DFT results

formula & space group & method & remark & result \\
\hline
KCo3Ru4O12 & Im-3 & r2SCAN+U & - & cell volume V 415.6 Å³; number of atoms in the cell 40; volume per atom 10.39 Å³ \\
Mn3Cr5Fe3Si5 & R3m & r²SCAN & doubtful & unit cell volume (hexagonal axes, Z = 3) 567.9 Å³; volume per atom 11.83 Å³ \\
TiCu3Al2 & P63/mmc & r²SCAN & - & unit-cell volume 161.9 Å³; number of formula units Z 2 \\
hexagonal diamond Si & P63/mmc & GFN1-xTB (tight binding) & - & volume of the conventional unit cell (4 atoms) 88.10 Å³ \\
NbSnS3Se & Pm & r2SCAN+rVV10 & - & cell volume V (6 atoms) 138.0 Å³ \\
CsBr2F & P4/mmm & PET-OMAD-S (machine-learned potential) & - & unit cell volume 129.5 Å³; number of formula units Z 1; volume per atom 32.38 Å³ \\
V5Pt & Cmmm & r²SCAN & - & volume of the conventional unit cell 161.5 Å³; number of formula units Z 2 \\
Hg2STe & P3m1 & Stillinger-Weber (force field) & - & unit cell volume 232.1 Å³; number of atoms in the cell 8; volume per atom 29.01 Å³ \\
W7Mo24Pt & Fm-3m & r²SCAN & - & conventional cell volume 2008 Å³; number of formula units Z 4 \\
GaSbP6 & R3m & GGA-PBEsol & - & unit cell volume (hexagonal axes) 449.2 Å³; number of atoms in the cell 24; volume per atom 18.72 Å³ \\
Ir8Li3CuGe4 & I4/mmm & GGA-PBEsol & - & unit cell volume 414.4 Å³; number of formula units Z 2; volume per atom 12.95 Å³ \\
Cu3SF8 & C222 & r²SCAN & - & unit cell volume (Z = 2) 325.8 Å³ \\
AgAlS2 & P3m1 & LDA & - & unit cell volume (Z = 1) 69.46 Å³ \\
TiNbB2F2 & P3m1 & r2SCAN+rVV10 & - & unit cell volume 63.42 Å³; number of atoms in the cell 6 \\
MgIr2 & P63/mmc & MACE-MPA-0 (machine-learned potential) & - & unit-cell volume (12 atoms) 196.2 Å³ \\
Ti3Mo3AgAl & R3 & GGA-PBEsol & - & cell volume V (hexagonal axes, Z = 3) 373.3 Å³ \\